Calculated properties

GGA-PBE gives Na2LiSbO4 in P-6m2 a volume of the conventional unit cell of 107.8 Å³ and a number of formula units Z of 1. r²SCAN predicts that PbThTeO6 in P212121 has a cell volume V (36 atoms) of 539.6 Å³. GGA-PBEsol predicts that Sc5In3C4S4 in Cm, No. 8 has a cell volume V of 495.7 Å³ and a number of atoms in the cell of 32. LDA gives Rh2VSn in I4/mmm a unit cell volume of 115.5 Å³, a number of atoms in the cell of 8 and a volume per atom of 14.44 Å³.